Simulation summary

Crystal	Symmetry	System	Theory	Remark	Result
α-aluminum(III) oxide	-	Hf on the Al site next to Si on the Al site	hybrid DFT (HSE06)	Hf_Al–Si_Al(-4) can rearrange into a lower defect; some electrons of Hf_Al–Si_Al(-4) may be the host's own	net magnetic moment of the defect with charge -4 0 μB
4H-carborundum	-	C self-interstitial next to a F interstitial	hybrid DFT (HSE06)	the host may rearrange around C_i–F_i(0)	net magnetic moment of the defect with charge 0 1 μB
fluorite calcium difluoride	-	Na on the Ca site next to O on the F site	hybrid DFT (HSE06)	the host may rearrange around Na_Ca–O_F(+1)	net magnetic moment of the defect with charge +1 1 μB
hexagonal lanthanum sesquioxide	-	O-site vacancy next to an O-site vacancy	hybrid DFT (HSE06)	another spin is within 0.1 eV	net magnetic moment of the defect with charge +2 2 μB
ZrSiO4	I41/amd	N on O's site next to Y on Zr's site	hybrid DFT (HSE06)	the host may rearrange around N_O–Y_Zr(+1)	net magnetic moment of the defect with charge +1 1 μB
monoclinic gallium sesquioxide	-	S on the O site next to S on the O site	hybrid DFT (HSE06)	S_O–S_O(+4) may not be converged; the host may rearrange around S_O–S_O(+4)	net magnetic moment of the defect with charge +4 0 μB
zinc-blende gallium monoarsenide	-	Mg on the Ga site next to a Ga-site vacancy	hybrid DFT (HSE06)	Mg_Ga–v_Ga(0) can rearrange into a lower defect; the host may rearrange around Mg_Ga–v_Ga(0); Mg_Ga–v_Ga can rearrange into a lower defect	net magnetic moment of the defect with charge 0 0 μB
2H-aluminium nitride	-	Hf on the Al site next to Sc on the Al site	hybrid DFT (HSE06)	-	net magnetic moment of the defect with charge +1 0 μB; net magnetic moment of the defect with charge 0 1 μB; net magnetic moment of the defect with charge -1 2 μB
disilicon dinitride oxide	Cmc2₁	O-on-N antisite next to a N-site vacancy	hybrid DFT (HSE06)	-	net magnetic moment of the defect with charge +2 0 μB; net magnetic moment of the defect with charge 0 0 μB; net magnetic moment of the defect with charge -1 1 μB; net magnetic moment of the defect with charge -2 0 μB
monoclinic hafnium(IV) oxide	P2₁/c	Ca on the Hf site next to Sc on the Hf site	hybrid DFT (HSE06)	-	net magnetic moment of the defect with charge -3 0 μB
carbon	Fd3̄m	As substitutional next to a C self-interstitial	hybrid DFT (HSE06)	another spin is within 0.1 eV	net magnetic moment of the defect with charge +1 0 μB
germanium-I	-	B substitutional next to a Ga substitutional	hybrid DFT (HSE06)	-	net magnetic moment of the defect with charge -2 0 μB